Computed values

Q: What does r²SCAN give for lithium zirconium nitride in P3̄m1?
A: The compression modulus is 143 GPa.

Q: What does PBEsol give for Y2InCu3O6 in C2/m?
A: The compression modulus is 128 GPa.

Task: estimate the PBEsol result for ordered In₀.₅Al₀.₅P in P4̄m2.
Answer: compression modulus 76 GPa

Q: What does PBE give for ScAs in Fm-3m (on the lattice of ScS)?
A: The compression modulus is 150 GPa.

Q: What does PET-OMAD-S (machine-learned potential) give for C₂MoTa in P3̄m1?
A: The compression modulus is 320 GPa.

Task: estimate the r²SCAN result for RhZr in Cmcm.
Answer: compression modulus 168 GPa

Task: estimate the r2SCAN+rVV10 result for BaGdThAs3 in P3m1.
Answer: compression modulus 67 GPa

Task: estimate the LDA result for cadmium germanium nitride in R3̄m.
Answer: compression modulus 204 GPa

Q: What does PBEsol give for La4As3P in Pm-3m?
A: The compression modulus is 73 GPa.

Task: estimate the PBEsol result for K2MgZnF6 in Fm-3m.
Answer: compression modulus 77 GPa

Task: estimate the PBEsol result for AlLi₂Rh in F4̄3m.
Answer: compression modulus 88 GPa

Task: estimate the PBEsol result for B₂C₂La in P4/mbm.
Answer: compression modulus 173 GPa